Crystal, Symmetry, System, Method, Result
Li3Pb2USe6, #12, -, r2SCAN+rVV10, electron m* (∥ a) 9.0 m₀; electron mass parallel to the b-axis 11 m₀; electron effective mass perpendicular to the ab plane 41 m₀
AgBiW2O8, I-4, -, r²SCAN, powder SHG coefficient 4.07 pm/V; largest nonlinear optical coefficient d with fundamental and second harmonic polarised in the same direction 5.56 pm/V; Miller's ratio 0.063 pm/V
GaN, -, complex formed by substitutional manganese on the gallium site and beryllium at an interstitial site, HSE06, "binding energy (isolated defects minus complex) for p-type limit, EF = Ev -0.83 eV; binding energy (isolated defects minus complex) for EF = Ev + Eg/2 1.33 eV; binding energy (isolated defects minus complex) for n-type limit, EF = Ec 1.33 eV; binding energy (isolated defects minus complex) for neutral defects 2.93 eV"
Fe5Co, P-3m1, -, r²SCAN, imaginary part of the interband dielectric function at 3 eV 16; imaginary part of the interband dielectric function at 5 eV 6.0
HfPdNiAl, #186, -, PET-OMat-S (machine-learned potential), volume 15.8 Å³/atom
ilmenite-type MgGeO3, -, -, r²SCAN, mass-specific heat capacity at room temperature 0.615 J/g·K
Ti3Cu2, I4/mmm, -, r²SCAN, site magnetic moment (max.) 0.82 μ_B; Js 0.00 T; unsigned degree of spin polarisation at EF 0.00 %; FM stabilisation energy against the most favourable competing order -8 meV per magnetic atom
Al4SnO7, #31, -, r²SCAN, net magnetic moment μ 0.00 μB per atom